{"compound": "GaTeCl", "space_group": "No. 58", "method": "PBE", "cell volume [Å³]": 397.4, "number of atoms in the cell": 12, "volume per atom [Å³]": 33.12}
{"compound": "AuGa", "space_group": "Pnma", "method": "PBE", "cell volume [Å³]": 149.0, "number of formula units Z": 4}